DFT results

ScCu₂Zn₄ (I4/mmm, #139) was studied in DFT-r2SCAN, where its abs. cross section per particle volume (small sphere in water, 400–700 nm) equals 16 μm²/μm³ and its abs. cross section per particle volume (small sphere in water, 700–1350 nm) equals 5.4 μm²/μm³.
Ca₂Pd₃InGa₄ (P4̄m2, #115) was studied in DFT-r2SCAN, where its abs. cross section per particle volume (small sphere in water, 400–700 nm) equals 32 μm²/μm³ and its abs. cross section per particle volume (small sphere in water, 700–1350 nm) equals 3.5 μm²/μm³.